First-principles data

Within DFT (r2SCAN), Zr2B in R-3m is found to have a unit-cell volume (hexagonal axes) of 306.4 Å³ and a number of formula units Z of 6.